{"formula": "B2 YCu", "xc": "PET-OMAD-S (machine-learned potential)", "volume of the unit cell [Å³]": 40.14, "number of formula units Z": 1}